Task: estimate the r²SCAN result for tetragonal La2Ni3IrP4 [P-4m2, #115].
Answer: crystallographic density Dx 8.06 g/cm^3

Q: What does r²SCAN give for hexagonal BaSr3Sc2Ga2O10 [P-62c, #190]?
A: The crystallographic density Dx is 4.67 g/cm^3, the energy above the lowest-energy combination of other phases is 38 meV atom⁻¹ and the cohesion energy is 5.78 eV/atom.

Task: estimate the r²SCAN result for Zr4Al3C5Bi2 [R3m].
Answer: crystallographic density Dx 6.89 g/cm^3, energy above the lowest-energy combination of other phases 17 meV atom⁻¹, cohesion energy 6.07 eV/atom and D(EF) 0.15 per eV per atom

Q: What does r²SCAN give for monoclinic Sr2BiZrO6 [P21/c, #14]?
A: The crystallographic density Dx is 6.46 g/cm^3.

Task: estimate the r²SCAN result for cubic Sc4PtSb4 [P-43m, #215].
Answer: crystallographic density Dx 6.41 g/cm^3, energy above the lowest-energy combination of other phases 105 meV atom⁻¹, cohesion energy 4.63 eV/atom and D(EF) 0.16 per eV per atom

Experimentally, NaBH4 (Fm-3m) has a density of 1.07 g/cm³.
Task: estimate the r²SCAN result for tetragonal sodium tetrahydridoborate [P42/nmc, #137].
Answer: crystallographic density Dx 1.17 g/cm^3 and cohesion energy 3.15 eV/atom

Task: estimate the r²SCAN result for hexagonal PaPt3 [P63/mmc, #194].
Answer: crystallographic density Dx 18.84 g/cm^3, energy above the lowest-energy combination of other phases -77 meV atom⁻¹, cohesion energy 6.95 eV/atom and D(EF) 0.43 per eV per atom

Q: What does r²SCAN give for trigonal Li7Au2 [P-3m1, #164]?
A: The crystallographic density Dx is 5.23 g/cm^3, the energy above the lowest-energy combination of other phases is 10 meV atom⁻¹, the cohesion energy is 2.33 eV/atom and the D(EF) is 0.35 per eV per atom.